| crystal | symmetry | method | remark | result |
|---|---|---|---|---|
| IrCu | P-6m2 | PBEsol | - | unit-cell volume 26.00 Å³; number of atoms in the cell 2; volume per atom 13.00 Å³ |
| ZrPdSi | Pnma | PBE | - | cell volume 199.2 Å³; number of formula units Z 4 |
| Se2S | C2 | LDA | - | cell volume V (Z = 2) 132.1 Å³ |
| AgCo2Sn | Pmm2 | PBEsol | - | cell volume 114.2 Å³; number of formula units Z 2 |
| SrMg14NiO16 | Pmmm | r²SCAN+U | - | cell volume V 316.8 Å³; number of formula units Z 1; volume per atom 9.900 Å³ |
| Ta2Nb3Pd | Cmmm | PBEsol | - | conventional cell volume (Z = 2) 204.5 Å³ |
| Ni4GeSi | Pmn21 | PBEsol | - | unit cell volume 132.6 Å³; number of formula units Z 2 |
| Ni3Au | P6_3/mmc | MACE-MPA-0 (machine-learned potential) | - | cell volume (8 atoms) 101.7 Å³ |
| LuHf3C4 | Cmmm | r2SCAN | - | cell volume V 206.1 Å³; number of formula units Z 2; volume per atom 12.88 Å³ |
| PtRh3 | Pmm2 | PET-OMAD-S (machine-learned potential) | - | unit cell volume (4 atoms) 55.45 Å³; volume per atom 13.86 Å³ |
| SiGeO4 | F-43m | r2SCAN | doubtful: two programs disagree under PBEsol | volume of the conventional unit cell 450.1 Å³; number of formula units Z 4 |
| MgSnSb2 | R3m | PET-MAD-S 1.6 (machine-learned potential) | - | unit cell volume (hexagonal axes, 12 atoms) 418.0 Å³ |
| Sr2SbVO6 | Amm2 | PBEsol | - | unit-cell volume 306.5 Å³; number of formula units Z 2 |
| ordered Mg0.4Hg0.6Te | Imm2 | SevenNet-l3i5 (machine-learned potential) | - | volume of the conventional unit cell (20 atoms) 722.6 Å³ |
| ZnPd2SiO5 | I-42d | r2SCAN | - | unit cell volume (Z = 8) 878.4 Å³ |
| Na2MgSnBr6 | R3 | r2SCAN | - | unit cell volume (hexagonal axes, Z = 3) 894.6 Å³ |
| ScWSi | P-62m | r2SCAN | - | conventional cell volume (9 atoms) 150.8 Å³ |
| Mn2NbVO7 | Cm | MACE-MPA-0 (machine-learned potential) | - | volume of the conventional unit cell 312.6 Å³; number of atoms in the cell 22; volume per atom 14.21 Å³ |
| RhIrZnSi | F-43m | r2SCAN | - | unit cell volume 207.2 Å³; number of atoms in the cell 16 |
| Mg5Au | Cmcm | r2SCAN | - | unit cell volume (Z = 4) 509.5 Å³ |
| LiScO2 | I4_1/amd | HSE06 | - | unit-cell volume 162.2 Å³; number of formula units Z 4 |
| Y3PtAg2 | P-3m1 | r2SCAN | - | unit cell volume 136.4 Å³; number of atoms in the cell 6 |
| FeCr2S4 | Fd-3m | PET-OMat-S (machine-learned potential) | - | volume of the unit cell (Z = 8) 992.7 Å³; volume per atom 17.73 Å³ |
| BiScO3 | R3c | PBEsol | - | unit-cell volume (hexagonal axes) 405.4 Å³; number of formula units Z 6 |
| Mg2GaSbN4 | I-4 | r2SCAN | - | volume of the unit cell (Z = 2) 206.2 Å³ |
| TlErS2 | R-3m | r²SCAN+rVV10 | - | volume of the conventional unit cell (hexagonal axes) 301.7 Å³; number of atoms in the cell 12; volume per atom 25.14 Å³ |
| Sr9In2As6Te3 | C2/m | r²SCAN+rVV10 | - | unit cell volume (Z = 6) 3872 Å³; volume per atom 32.27 Å³ |
| ScAsO4 | I4_1/a | r²SCANh | - | cell volume V 245.8 Å³; number of atoms in the cell 24 |
| Sn | P63/mmc | optB88-vdW | - | cell volume 300.3 Å³; number of atoms in the cell 8; volume per atom 37.54 Å³ |
| CoSc3N | Pm-3m | PET-OMat-S (machine-learned potential) | - | cell volume 81.98 Å³; number of atoms in the cell 5 |
| ScSb3Se3Te3 | Cm | LDA | - | cell volume (20 atoms) 572.4 Å³ |
| Pd4BC | I422 | PBEsol | - | conventional cell volume 138.9 Å³; number of atoms in the cell 12 |